DFT results

At the r2SCAN level, tetragonal Ag₄Au₄Sn (No. 139) shows a plasma energy ħω_p of 6.69 eV, an rms electron group velocity at EF of 10.6 ×10⁵ m/s, a figure of merit ρ0λ of 12.1 ×10⁻¹⁶ Ω m², a minimum plasma energy ħω_p of 6.65 eV, a maximum plasma frequency of 6.76 eV and a ρλ product along the best axis of 11.0 ×10⁻¹⁶ Ω m².
At the r2SCAN level, tetragonal Ti₃RhGa₂ (No. 123) shows a plasma energy ħω_p of 3.23 eV, an rms electron group velocity at EF of 3.07 ×10⁵ m/s, a figure of merit ρ0λ of 15.7 ×10⁻¹⁶ Ω m², a minimum plasma energy ħω_p of 3.21 eV, a maximum plasma frequency of 3.25 eV and a ρλ product along the best axis of 15.2 ×10⁻¹⁶ Ω m².
At the r2SCAN level, monoclinic Sc₆CS₃ (No. 14) shows a plasma energy ħω_p of 1.67 eV, an rms electron group velocity at EF of 1.65 ×10⁵ m/s, a figure of merit ρ0λ of 31.3 ×10⁻¹⁶ Ω m², a minimum plasma energy ħω_p of 1.39 eV, a maximum plasma frequency of 1.92 eV and a ρλ product along the best axis of 24.1 ×10⁻¹⁶ Ω m².
At the r2SCAN level, tetragonal SrCu₂ (No. 141) shows a plasma energy ħω_p of 4.47 eV, an rms electron group velocity at EF of 6.37 ×10⁵ m/s, a figure of merit ρ0λ of 17.3 ×10⁻¹⁶ Ω m², a minimum plasma energy ħω_p of 3.89 eV, a maximum plasma frequency of 5.46 eV and a ρλ product along the best axis of 11.2 ×10⁻¹⁶ Ω m².
According to r2SCAN, YCo2Ga3 (P6/mmm) has a plasma energy ħω_p of 1.73 eV, an rms electron group velocity at EF of 2.24 ×10⁵ m/s, a figure of merit ρ0λ of 45.3 ×10⁻¹⁶ Ω m², a minimum plasma energy ħω_p of 1.52 eV, a maximum plasma frequency of 1.83 eV and a ρλ product along the best axis of 41.9 ×10⁻¹⁶ Ω m².
According to r2SCAN, orthorhombic Sc₂Ru₃Sn (No. 65) has a plasma energy ħω_p of 4.79 eV, an rms electron group velocity at EF of 4.95 ×10⁵ m/s, a figure of merit ρ0λ of 11.7 ×10⁻¹⁶ Ω m², a minimum plasma energy ħω_p of 4.45 eV, a maximum plasma frequency of 5.13 eV and a ρλ product along the best axis of 9.97 ×10⁻¹⁶ Ω m².
At the r2SCAN level, cubic Ni₂₁Al₂B₆ (No. 225) shows a plasma energy ħω_p of 2.82 eV, an rms electron group velocity at EF of 2.38 ×10⁵ m/s, a figure of merit ρ0λ of 17.4 ×10⁻¹⁶ Ω m² and a charge-current spin polarization Pj of 10 %.
At the r2SCAN+rVV10 level, monoclinic Cs₂Sn₂Sb₂Te (No. 12) shows a plasma energy ħω_p of 2.13 eV, an rms electron group velocity at EF of 5.35 ×10⁵ m/s, a figure of merit ρ0λ of 62.7 ×10⁻¹⁶ Ω m², a minimum plasma energy ħω_p of 0.73 eV, a maximum plasma frequency of 2.58 eV and a ρλ product along the best axis of 43.3 ×10⁻¹⁶ Ω m².